Computed values

HfMnIrGe [F-43m] was studied in MACE-MPA-0+D3(BJ) (machine-learned potential), where its unit cell volume (16 atoms) equals 240.4 Å³.

Within DFT (r2SCAN), Pt₃GaSb [P4/nmm] is found to have a unit cell volume of 177.0 Å³ and a number of atoms in the cell of 10.

SrSm2Al2O7 [I4/mmm] was studied in DFT (PBE), where its unit cell volume (Z = 2) equals 281.3 Å³.

Within PET-OMat-S (machine-learned potential), KNa₂Bi [Fm-3m] is found to have a unit cell volume (16 atoms) of 508.1 Å³.

Within DFT (r2SCAN), wurtzite magnesium selenide is found to have a unit cell volume (Z = 2) of 105.2 Å³ and a volume per atom of 26.30 Å³.

Within r2SCAN+rVV10, Rb₂NaMgCl₅ [Cmc2₁] is found to have a unit cell volume (Z = 4) of 988.2 Å³.

Eu₂MgF₆ [P-3m1] was studied in DFT (r2SCAN), where its unit cell volume (Z = 1) equals 113.1 Å³.

Within DFT (PBEsol), PtPdSi₂ [P2₁/m] is found to have a unit cell volume (Z = 2) of 117.8 Å³ and a volume per atom of 14.73 Å³.

Within SevenNet-l3i5 (machine-learned potential), IrPtSi₂ [Pmn2₁] is found to have a unit cell volume (8 atoms) of 120.0 Å³.

Ba2MgB6O12 [R-3] was studied in DFT (r2SCAN), where its unit cell volume (hexagonal axes) equals 720.7 Å³ and its number of formula units Z equals 3.

Zn2GeO4 [Cmmm] was studied in DFT (PBEsol), where its unit cell volume equals 146.3 Å³ and its number of atoms in the cell equals 14.

Within DFT (r2SCAN), AgZn₂BS₄ [I-4] is found to have a unit cell volume (16 atoms) of 288.5 Å³.